{"formula": "Ni2ZnIn2", "sg": "Immm", "xc": "DFT (r2SCAN)", "principal EFG component Vzz at the Ni site [×10²¹ V/m²]": -2.19, "EFG asymmetry parameter η at the Ni site": 0.24, "magnitude of e²qQ/h at the Ni site [MHz]": 8.57, "highest Ni NQR frequency [MHz]": 4.32, "principal EFG component Vzz at the Zn site [×10²¹ V/m²]": 8.82, "EFG asymmetry parameter η at the Zn site": 0.87}
{"formula": "Cu6NbVTe8", "sg": "#111", "xc": "r2SCAN+rVV10", "principal EFG component Vzz at the Nb site [×10²¹ V/m²]": 0.081, "EFG asymmetry parameter η at the Nb site": 0.00, "magnitude of e²qQ/h at the Nb site [MHz]": 0.624, "highest Nb NQR frequency [MHz]": 0.104, "principal EFG component Vzz at the V site [×10²¹ V/m²]": -0.06, "EFG asymmetry parameter η at the V site": 0.00}
{"formula": "MgPtGa6", "sg": "#12", "xc": "DFT (r2SCAN)", "principal EFG component Vzz at the Mg site [×10²¹ V/m²]": 2.48, "EFG asymmetry parameter η at the Mg site": 0.96, "magnitude of e²qQ/h at the Mg site [MHz]": 11.9, "highest Mg NQR frequency [MHz]": 3.18}
{"formula": "YSc3Pd2", "sg": "#26", "xc": "DFT (r2SCAN)", "principal EFG component Vzz at the Y site [×10²¹ V/m²]": 1.04, "EFG asymmetry parameter η at the Y site": 0.21}
{"formula": "Pd2Au5Al", "sg": "#55", "xc": "DFT (r2SCAN)", "principal EFG component Vzz at the Pd site [×10²¹ V/m²]": -5.33, "EFG asymmetry parameter η at the Pd site": 0.70, "magnitude of e²qQ/h at the Pd site [MHz]": 85.1, "highest Pd NQR frequency [MHz]": 23.7, "principal EFG component Vzz at the Al site [×10²¹ V/m²]": 2.21, "EFG asymmetry parameter η at the Al site": 0.19}
{"formula": "LiTi2I6", "sg": "#2", "xc": "r2SCAN+U+rVV10", "principal EFG component Vzz at the Li site [×10²¹ V/m²]": 0.044, "EFG asymmetry parameter η at the Li site": 0.75, "magnitude of e²qQ/h at the Li site [MHz]": 0.042, "highest Li NQR frequency [MHz]": 0.023}
{"formula": "Sc2Mo4Al3C3", "sg": "#63", "xc": "DFT (r2SCAN)", "principal EFG component Vzz at the Sc site [×10²¹ V/m²]": -1.41, "EFG asymmetry parameter η at the Sc site": 0.98, "magnitude of e²qQ/h at the Sc site [MHz]": 7.49, "highest Sc NQR frequency [MHz]": 1.44, "principal EFG component Vzz at the Mo site [×10²¹ V/m²]": 2.31, "EFG asymmetry parameter η at the Mo site": 0.87}
{"formula": "ZrFeAl5", "sg": "P4/mmm", "xc": "DFT (r2SCAN)", "principal EFG component Vzz at the Zr site [×10²¹ V/m²]": -3.26, "EFG asymmetry parameter η at the Zr site": 0.00, "magnitude of e²qQ/h at the Zr site [MHz]": 13.9, "highest Zr NQR frequency [MHz]": 4.16, "principal EFG component Vzz at the Fe site [×10²¹ V/m²]": 2.26, "EFG asymmetry parameter η at the Fe site": 0.00}
{"formula": "TiNb2Zn", "sg": "#123", "xc": "DFT (r2SCAN)", "principal EFG component Vzz at the Ti site [×10²¹ V/m²]": -3.16, "EFG asymmetry parameter η at the Ti site": 0.00, "magnitude of e²qQ/h at the Ti site [MHz]": 18.9, "highest Ti NQR frequency [MHz]": 4.04, "principal EFG component Vzz at the Nb site [×10²¹ V/m²]": 2.53, "EFG asymmetry parameter η at the Nb site": 0.88}
{"formula": "Co5PdPt2", "sg": "#139", "xc": "DFT (r2SCAN)", "principal EFG component Vzz at the Pd site [×10²¹ V/m²]": 4.00, "EFG asymmetry parameter η at the Pd site": 0.00, "magnitude of e²qQ/h at the Pd site [MHz]": 63.8, "highest Pd NQR frequency [MHz]": 19.1}
{"formula": "C14H16MnN2O6", "sg": "#14", "xc": "r2SCAN+rVV10", "principal EFG component Vzz at the N site [×10²¹ V/m²]": -7.90, "EFG asymmetry parameter η at the N site": 0.23, "magnitude of e²qQ/h at the N site [MHz]": 3.90, "highest N NQR frequency [MHz]": 3.15, "principal EFG component Vzz at the Mn site [×10²¹ V/m²]": -2.06, "EFG asymmetry parameter η at the Mn site": 0.36}
{"formula": "MgV4O10", "sg": "#6", "xc": "r2SCAN+U", "principal EFG component Vzz at the Mg site [×10²¹ V/m²]": 0.88, "EFG asymmetry parameter η at the Mg site": 0.49, "magnitude of e²qQ/h at the Mg site [MHz]": 4.22, "highest Mg NQR frequency [MHz]": 1.21}
{"formula": "MgCr2Pd9", "sg": "#123", "xc": "DFT (r2SCAN)", "principal EFG component Vzz at the Mg site [×10²¹ V/m²]": 0.07, "EFG asymmetry parameter η at the Mg site": 0.00, "magnitude of e²qQ/h at the Mg site [MHz]": 0.320, "highest Mg NQR frequency [MHz]": 0.096, "principal EFG component Vzz at the Cr site [×10²¹ V/m²]": 0.21, "EFG asymmetry parameter η at the Cr site": 0.00}
{"formula": "Sr2IrN", "sg": "#122", "xc": "r2SCAN+rVV10", "principal EFG component Vzz at the Sr site [×10²¹ V/m²]": -12.1, "EFG asymmetry parameter η at the Sr site": 0.13, "magnitude of e²qQ/h at the Sr site [MHz]": 89.5, "highest Sr NQR frequency [MHz]": 14.9, "principal EFG component Vzz at the N site [×10²¹ V/m²]": -4.16, "EFG asymmetry parameter η at the N site": 0.00}
{"formula": "C14H20BClFeOSn", "sg": "P-1", "xc": "r2SCAN+rVV10", "principal EFG component Vzz at the Fe site [×10²¹ V/m²]": 10.9, "EFG asymmetry parameter η at the Fe site": 0.14, "principal EFG component Vzz at the Sn site [×10²¹ V/m²]": 44.3, "EFG asymmetry parameter η at the Sn site": 0.05, "principal EFG component Vzz at the B site [×10²¹ V/m²]": 3.78, "EFG asymmetry parameter η at the B site": 0.56}
{"formula": "MgAlF5", "sg": "Immm", "xc": "DFT (r2SCAN)", "principal EFG component Vzz at the Mg site [×10²¹ V/m²]": -3.17, "EFG asymmetry parameter η at the Mg site": 0.62, "magnitude of e²qQ/h at the Mg site [MHz]": 15.3, "highest Mg NQR frequency [MHz]": 4.30, "principal EFG component Vzz at the Al site [×10²¹ V/m²]": -0.77, "EFG asymmetry parameter η at the Al site": 0.02}
{"formula": "LuPt2B", "sg": "#180", "xc": "DFT (r2SCAN)", "principal EFG component Vzz at the Lu site [×10²¹ V/m²]": -13.0, "EFG asymmetry parameter η at the Lu site": 0.46, "magnitude of e²qQ/h at the Lu site [MHz]": 1097, "highest Lu NQR frequency [MHz]": 230, "principal EFG component Vzz at the B site [×10²¹ V/m²]": 1.15}
{"formula": "BaAgZn2", "sg": "#63", "xc": "DFT (r2SCAN)", "principal EFG component Vzz at the Zn site [×10²¹ V/m²]": 3.94, "EFG asymmetry parameter η at the Zn site": 0.27, "magnitude of e²qQ/h at the Zn site [MHz]": 11.6, "highest Zn NQR frequency [MHz]": 3.44}
{"formula": "CaRh3Ga2", "sg": "#191", "xc": "DFT (r2SCAN)", "principal EFG component Vzz at the Ga site [×10²¹ V/m²]": -9.27, "EFG asymmetry parameter η at the Ga site": 0.00, "magnitude of e²qQ/h at the Ga site [MHz]": 38.3, "highest Ga NQR frequency [MHz]": 19.2}
{"formula": "Rb2LiGaBi2", "sg": "#72", "xc": "r2SCAN+rVV10", "principal EFG component Vzz at the Rb site [×10²¹ V/m²]": -1.80, "EFG asymmetry parameter η at the Rb site": 0.35, "magnitude of e²qQ/h at the Rb site [MHz]": 5.81, "highest Rb NQR frequency [MHz]": 2.96, "principal EFG component Vzz at the Li site [×10²¹ V/m²]": -0.068, "EFG asymmetry parameter η at the Li site": 0.97}
{"formula": "WPd2Pt3", "sg": "#65", "xc": "DFT (r2SCAN)", "principal EFG component Vzz at the W site [×10²¹ V/m²]": -2.46, "principal EFG component Vzz at the Pd site [×10²¹ V/m²]": -4.89, "EFG asymmetry parameter η at the Pd site": 0.58, "magnitude of e²qQ/h at the Pd site [MHz]": 78.0, "highest Pd NQR frequency [MHz]": 22.1}
{"formula": "ScGa2Al6", "sg": "C2/m", "xc": "DFT (r2SCAN)", "principal EFG component Vzz at the Sc site [×10²¹ V/m²]": -1.35, "EFG asymmetry parameter η at the Sc site": 0.06, "magnitude of e²qQ/h at the Sc site [MHz]": 7.20, "highest Sc NQR frequency [MHz]": 1.54, "principal EFG component Vzz at the Ga site [×10²¹ V/m²]": 5.45, "EFG asymmetry parameter η at the Ga site": 0.09}
{"formula": "Ba2PdAl4Si3", "sg": "P-4m2", "xc": "DFT (r2SCAN)", "principal EFG component Vzz at the Ba site [×10²¹ V/m²]": -3.68, "EFG asymmetry parameter η at the Ba site": 0.97, "magnitude of e²qQ/h at the Ba site [MHz]": 21.0, "highest Ba NQR frequency [MHz]": 12.0, "principal EFG component Vzz at the Pd site [×10²¹ V/m²]": -7.07, "EFG asymmetry parameter η at the Pd site": 0.00}
{"formula": "TiPt2Zn2Ga", "sg": "#26", "xc": "DFT (r2SCAN)", "principal EFG component Vzz at the Ti site [×10²¹ V/m²]": 1.82, "EFG asymmetry parameter η at the Ti site": 0.30, "magnitude of e²qQ/h at the Ti site [MHz]": 10.9, "highest Ti NQR frequency [MHz]": 2.31, "principal EFG component Vzz at the Ga site [×10²¹ V/m²]": 7.25, "EFG asymmetry parameter η at the Ga site": 0.01}